First-principles data

[PET-OMAD-S (machine-learned potential)] RhTa₃ (No. 223): Voigt–Reuss–Hill shear modulus = 102.1 GPa, E_Hill = 263.5 GPa, single-crystal elastic constant C11 = 401.0 GPa, single-crystal elastic constant C12 = 114.3 GPa, single-crystal elastic constant C44 = 81.12 GPa, Poisson's ratio (Voigt–Reuss–Hill average) = 0.291
[SevenNet-0 (machine-learned potential)] TaWIr6 (P-6m2): Voigt–Reuss–Hill shear modulus = 80.33 GPa, E_Hill = 223.0 GPa, single-crystal elastic constant C11 = 440.3 GPa, single-crystal elastic constant C12 = 283.1 GPa, single-crystal elastic constant C13 = 269.8 GPa, single-crystal elastic constant C33 = 461.4 GPa
[SevenNet-l3i5 (machine-learned potential)] Au₂GaSc₃ (No. 123): Voigt–Reuss–Hill shear modulus = 22.07 GPa, E_Hill = 61.61 GPa, single-crystal elastic constant C11 = 120.2 GPa, single-crystal elastic constant C12 = 91.59 GPa, single-crystal elastic constant C13 = 88.57 GPa, single-crystal elastic constant C33 = 110.1 GPa
[MACE-MPA-0+D3(BJ) (machine-learned potential)] Cd3PbTa4O14 (R-3m): Voigt–Reuss–Hill shear modulus = 85.25 GPa, E_Hill = 218.2 GPa, max. Γ phonon freq. (computed cell) = 896.3 cm⁻¹, mixing energy relative to Pb₂Ta₂O₇ and Cd₂Ta₂O₇ in the Fd-3m structure = -12.59 meV/atom, Poisson's ratio (Voigt–Reuss–Hill average) = 0.280, polycrystalline P-wave velocity = 5.742 km s⁻¹
[PBEsol] GaNaO₄Si (No. 82): Voigt–Reuss–Hill shear modulus = 26.85 GPa, E_Hill = 68.82 GPa, single-crystal elastic constant C11 = 95.20 GPa, single-crystal elastic constant C12 = 31.55 GPa, single-crystal elastic constant C13 = 42.12 GPa
[PET-MAD-S 1.6 (machine-learned potential)] AlGaIn₂S₄ (No. 8): Voigt–Reuss–Hill shear modulus = 20.00 GPa, E_Hill = 50.21 GPa, max. Γ phonon freq. (computed cell) = 462.7 cm⁻¹, mixing energy relative to InAlS₂ and InGaS₂ in the Ima2 structure = 2.021 meV/atom, Poisson's ratio (Voigt–Reuss–Hill average) = 0.255, polycrystalline P-wave velocity = 3.956 km s⁻¹
[PBEsol] BaO₃Pd (No. 12): Voigt–Reuss–Hill shear modulus = 31.13 GPa, E_Hill = 82.97 GPa, Poisson's ratio (Voigt–Reuss–Hill average) = 0.333, polycrystalline P-wave velocity = 4.330 km s⁻¹, shear sound speed (polycrystalline) = 2.167 km s⁻¹
[SevenNet-l3i5 (machine-learned potential)] Cs2KPdCl5F (Cm): Voigt–Reuss–Hill shear modulus = 6.60 GPa, E_Hill = 17.50 GPa, Poisson's ratio (Voigt–Reuss–Hill average) = 0.326, polycrystalline P-wave velocity = 2.772 km s⁻¹, shear sound speed (polycrystalline) = 1.408 km s⁻¹, elastic Debye temperature θ_D = 150.7 K
[SevenNet-l3i5 (machine-learned potential)] Co₂Fe₂Ni₃ (No. 8): Voigt–Reuss–Hill shear modulus = 79.33 GPa, E_Hill = 207.4 GPa, Poisson's ratio (Voigt–Reuss–Hill average) = 0.307, polycrystalline P-wave velocity = 5.672 km s⁻¹, shear sound speed (polycrystalline) = 2.992 km s⁻¹, elastic Debye temperature θ_D = 449.7 K
[PBEsol] Cd₅MgS₄Te₂ (No. 156): Voigt–Reuss–Hill shear modulus = 14.90 GPa, E_Hill = 40.75 GPa, single-crystal elastic constant C11 = 72.11 GPa, single-crystal elastic constant C12 = 42.89 GPa, single-crystal elastic constant C13 = 37.80 GPa, single-crystal elastic constant C33 = 79.28 GPa
[SevenNet-l3i5 (machine-learned potential)] Li5PS (P4/mmm): Voigt–Reuss–Hill shear modulus = 35.10 GPa, E_Hill = 85.58 GPa, single-crystal elastic constant C11 = 112.8 GPa, single-crystal elastic constant C12 = 11.24 GPa, single-crystal elastic constant C13 = 33.55 GPa, single-crystal elastic constant C33 = 76.22 GPa
[PET-OMat-S (machine-learned potential)] As₃B₃GaSb (No. 8): Voigt–Reuss–Hill shear modulus = 61.37 GPa, E_Hill = 150.4 GPa, Poisson's ratio (Voigt–Reuss–Hill average) = 0.225, empirically estimated Vickers hardness = 9.266 GPa, polycrystalline P-wave velocity = 5.669 km s⁻¹, shear sound speed (polycrystalline) = 3.376 km s⁻¹
[PET-MAD-S 1.6 (machine-learned potential)] Pb3S2I2 (C2/m): Voigt–Reuss–Hill shear modulus = 9.10 GPa, E_Hill = 23.53 GPa, Poisson's ratio (Voigt–Reuss–Hill average) = 0.292, polycrystalline P-wave velocity = 2.233 km s⁻¹, shear sound speed (polycrystalline) = 1.209 km s⁻¹, elastic Debye temperature θ_D = 121.9 K
[PBEsol] CaSbSr (No. 139): Voigt–Reuss–Hill shear modulus = 25.71 GPa, E_Hill = 61.75 GPa, single-crystal elastic constant C11 = 62.32 GPa, single-crystal elastic constant C12 = 19.91 GPa, single-crystal elastic constant C13 = 15.60 GPa, single-crystal elastic constant C33 = 84.66 GPa
[MACE-MPA-0 (machine-learned potential)] Al₃PdSc₂ (No. 166): Voigt–Reuss–Hill shear modulus = 60.45 GPa, E_Hill = 151.8 GPa, single-crystal elastic constant C11 = 183.3 GPa, single-crystal elastic constant C12 = 64.90 GPa, single-crystal elastic constant C13 = 63.31 GPa, single-crystal elastic constant C33 = 180.9 GPa
[MACE-MPA-0 (machine-learned potential)] Ir₂NiRu₅ (No. 166): Voigt–Reuss–Hill shear modulus = 75.84 GPa, E_Hill = 210.6 GPa, single-crystal elastic constant C11 = 500.7 GPa, single-crystal elastic constant C12 = 292.5 GPa, single-crystal elastic constant C13 = 176.3 GPa, single-crystal elastic constant C33 = 552.5 GPa